RbLiTl2Te2 in Pmc21 was studied in r²SCAN+rVV10, where its Li quadrupolar coupling constant C$_{Q}$ (absolute value) equals 0.207 MHz and its highest ν$_{NQR}$(Li) equals 0.104 MHz.
KCaAcBr$_{6}$ in #163 was studied in r²SCAN+rVV10, where its Br quadrupolar coupling constant C$_{Q}$ (absolute value) equals 50.6 MHz and its highest ν$_{NQR}$(Br) equals 25.3 MHz.
Within DFT-r2SCAN, La5Cu4P4O4Cl2 in I4/mmm is found to have an O quadrupolar coupling constant C$_{Q}$ (absolute value) of 0.403 MHz, a highest ν$_{NQR}$(O) of 0.117 MHz, a principal EFG component V$_{zz}$ at the Cl site of -0.84 ×10²¹ V/m², an asymmetry parameter η of the Cl EFG tensor of 0.00, a Cl quadrupolar coupling constant C$_{Q}$ (absolute value) of 1.66 MHz and a highest ν$_{NQR}$(Cl) of 0.828 MHz.
CuGaCOCl$_{4}$ in #2 was studied in r²SCAN+rVV10, where its O quadrupolar coupling constant C$_{Q}$ (absolute value) equals 2.65 MHz and its highest ν$_{NQR}$(O) equals 0.794 MHz.
Within DFT-r2SCAN, ScTiPt$_{6}$ in #123 is found to have a Ti quadrupolar coupling constant C$_{Q}$ (absolute value) of 2.30 MHz and a highest ν$_{NQR}$(Ti) of 0.492 MHz.
Rb2NaLiTe2 in Ibam was studied in r²SCAN+rVV10, where its Na quadrupolar coupling constant C$_{Q}$ (absolute value) equals 1.13 MHz, its highest ν$_{NQR}$(Na) equals 0.610 MHz, its principal EFG component V$_{zz}$ at the Li site equals -0.025 ×10²¹ V/m², its asymmetry parameter η of the Li EFG tensor equals 0.83, its Li quadrupolar coupling constant C$_{Q}$ (absolute value) equals 0.024 MHz and its highest ν$_{NQR}$(Li) equals 0.013 MHz.
CsEuCr$_{2}$O$_{8}$ in #164 was studied in DFT-r2SCAN, where its Cr quadrupolar coupling constant C$_{Q}$ (absolute value) equals 1.11 MHz and its highest ν$_{NQR}$(Cr) equals 0.553 MHz.
ScHfRhGa in #99 was studied in DFT-r2SCAN, where its Hf quadrupolar coupling constant C$_{Q}$ (absolute value) equals 333 MHz, its highest ν$_{NQR}$(Hf) equals 71.3 MHz, its principal EFG component V$_{zz}$ at the Rh site equals -3.80 ×10²¹ V/m², its asymmetry parameter η of the Rh EFG tensor equals 0.00, its principal EFG component V$_{zz}$ at the Ga site equals -0.17 ×10²¹ V/m² and its asymmetry parameter η of the Ga EFG tensor equals 0.00.
KLiSn$_{2}$Cl$_{6}$ in #1 was studied in r²SCAN+rVV10, where its Li quadrupolar coupling constant C$_{Q}$ (absolute value) equals 0.074 MHz and its highest ν$_{NQR}$(Li) equals 0.037 MHz.
Within DFT-r2SCAN, BaMgRhAl2 in P4/mmm is found to have a Mg quadrupolar coupling constant C$_{Q}$ (absolute value) of 20.0 MHz, a highest ν$_{NQR}$(Mg) of 5.99 MHz, a principal EFG component V$_{zz}$ at the Rh site of 0.64 ×10²¹ V/m², an asymmetry parameter η of the Rh EFG tensor of 0.00, a principal EFG component V$_{zz}$ at the Al site of -6.23 ×10²¹ V/m² and an asymmetry parameter η of the Al EFG tensor of 0.23.
Within DFT-r2SCAN, Ba$_{2}$AlIr$_{3}$O$_{12}$ in #166 is found to have an Al quadrupolar coupling constant C$_{Q}$ (absolute value) of 0.295 MHz and a highest ν$_{NQR}$(Al) of 0.087 MHz.
MgIr$_{3}$In$_{2}$ in #123 was studied in DFT-r2SCAN, where its In quadrupolar coupling constant C$_{Q}$ (absolute value) equals 18.7 MHz and its highest ν$_{NQR}$(In) equals 3.12 MHz.
TiNbAl$_{6}$ in #123 was studied in DFT-r2SCAN, where its Nb quadrupolar coupling constant C$_{Q}$ (absolute value) equals 61.1 MHz and its highest ν$_{NQR}$(Nb) equals 10.2 MHz.
KGaP2S7 in C2, No. 5 was studied in DFT-r2SCAN, where its Ga quadrupolar coupling constant C$_{Q}$ (absolute value) equals 8.82 MHz, its highest ν$_{NQR}$(Ga) equals 4.43 MHz, its principal EFG component V$_{zz}$ at the P site equals 3.24 ×10²¹ V/m² and its asymmetry parameter η of the P EFG tensor equals 0.25.
Within DFT-r2SCAN, Sc$_{3}$In$_{2}$Ga in #123 is found to have a Ga quadrupolar coupling constant C$_{Q}$ (absolute value) of 37.1 MHz and a highest ν$_{NQR}$(Ga) of 18.6 MHz.
Ba$_{2}$Pd$_{4}$CuSb$_{3}$ in #115 was studied in DFT-r2SCAN, where its Cu quadrupolar coupling constant C$_{Q}$ (absolute value) equals 17.7 MHz and its highest ν$_{NQR}$(Cu) equals 8.87 MHz.